TiGeO4 (space group P21/c, No. 14), Al at the Ge position (Al_Ge) by r2SCAN with HSE06 band edges → acceptor level (0/-1) above Ev 0.29 eV, acceptor level (0/-1) below Ec 2.93 eV
TaAg5 (space group P4/mmm) by GGA-PBEsol → mean atomic volume 16.7 Å³ per atom